First-principles data

Calculations on the cubic HfIr3(110)/tetragonal AlGaAs2(100) [zincblende (110)] interface with r2SCAN+rVV10 yield a shortest interatomic distance across the interface of 2.30 Å and an interfacial dipole shift of 0.21 eV.